Calculations on orthorhombic LaY₂Mg₃Pt₃ [Amm2] with r²SCAN yield a states at the Fermi level of 0.70 per eV per atom.
Calculations on orthorhombic Ba₂MgIr₂Ga [Ibam] with r²SCAN yield a states at the Fermi level of 0.35 per eV per atom.
Calculations on PuNi3-type NdIr₃ with r²SCAN yield a states at the Fermi level of 0.84 per eV per atom.
With r²SCAN, we obtain for cubic ScMgAl₄ [F4̄3m] a states at the Fermi level of 0.56 per eV per atom.
With r²SCAN, we obtain for tetragonal LaNi₁₀Si₂ [P4/nmm] a states at the Fermi level of 0.57 per eV per atom.
Calculations on tetragonal Cu₄ScSe₄ [I4̄2m] with r²SCAN yield a states at the Fermi level of 0.54 per eV per atom.
Calculations on monoclinic Y₂₀Sn₁₂C [P2/m] with r²SCAN yield a states at the Fermi level of 0.51 per eV per atom.
With r²SCAN, we obtain for orthorhombic Mg₅Pd₂Sn₄ [Pbam] a states at the Fermi level of 0.29 per eV per atom.
With r²SCAN, we obtain for tetragonal MgGa [I4₁/a] a states at the Fermi level of 0.31 per eV per atom.
Calculations on orthorhombic Sc₃PS₂ [Immm] with r²SCAN yield a states at the Fermi level of 0.42 per eV per atom.
Calculations on tetragonal ScMg₁₄Zr [P4/mmm] with r²SCAN yield a states at the Fermi level of 0.54 per eV per atom.
With r²SCAN, we obtain for hexagonal TiCo₃B₂ [P6/mmm] a states at the Fermi level of 0.44 per eV per atom.
With r²SCAN, we obtain for cubic MnRuPtAl [F4̄3m] a states at the Fermi level of 0.33 per eV per atom.
Calculations on orthorhombic YRh₂Ga₅ [Immm] with r²SCAN yield a states at the Fermi level of 0.38 per eV per atom.
Calculations on rhombohedral Sr₂Ni₂Zn₁₅ [R3̄m] with r²SCAN yield a states at the Fermi level of 0.30 per eV per atom.
With r²SCAN, we obtain for monoclinic Sc₆C₂NS₂ [C2/m] a states at the Fermi level of 0.27 per eV per atom.